Calculated properties

PBEsol gives HfTiO4 [I41md] a cell volume V of 275.2 Å³ and a number of atoms in the cell of 24. PBE gives hcp Au [P6₃/mmc] a unit cell volume (2 atoms) of 36.01 Å³. PBE gives alpha-quartz-type BPO₄ a unit cell volume of 180.0 Å³ and a number of formula units Z of 3. TM gives Cd₂SiO₄ [I4/mmm] a unit cell volume of 147.6 Å³ and a number of formula units Z of 2. WC gives MgNi2 [Fd-3m] a unit cell volume of 306.9 Å³ and a number of formula units Z of 8. r²SCAN predicts that Co₂Ge₃S₈ [P4̄] has a unit-cell volume (13 atoms) of 280.0 Å³ and a volume per atom of 21.54 Å³. r²SCAN gives TaMoCN [Pmn2₁] a unit-cell volume of 83.48 Å³ and a number of atoms in the cell of 8. PBEsol predicts that HfAg₃ [P4/nmm] has a unit-cell volume of 143.1 Å³ and a number of formula units Z of 2.